Computed values

Formula & Space group & Method & Result \\
\hline
orthorhombic HfAg$_2$BaSe$_4$ & I222, no. 23 & HSE & unit-cell volume 459.1 Å³; number of atoms in the cell 16; volume per atom 28.69 Å³ \\
monoclinic La$_2$H$_2$Te$_2$SeS & Pm, no. 6 & r²SCAN & unit-cell volume 217.7 Å³; number of formula units Z 1 \\
rhombohedral RhFeLa$_2$O$_6$ & R$\bar{3}$, no. 148 & r²SCAN & unit-cell volume (hexagonal axes, Z = 3) 366.5 Å³ \\
rock-salt ScN & Fm-3m & SevenNet-l3i5 (machine-learned potential) & unit-cell volume 91.77 Å³; number of formula units Z 4 \\
La3YBiSb3 & Amm2 & GGA-PBEsol & unit-cell volume 523.7 Å³; number of atoms in the cell 16; volume per atom 32.73 Å³ \\
tetragonal Ga$_2$GeTe & I$\bar{4}$2d, no. 122 & HSE06+D3 & unit-cell volume (16 atoms) 409.4 Å³; volume per atom 25.59 Å³ \\
hexagonal SiSn & P6$_3$mc, no. 186 & GGA-PBEsol & unit-cell volume 430.9 Å³; number of formula units Z 8; volume per atom 26.93 Å³ \\
monoclinic C$_8$H$_{11}$FN$_6$O$_7$ & Cc, no. 9 & r2SCAN+rVV10 & unit-cell volume (132 atoms) 1170 Å³ \\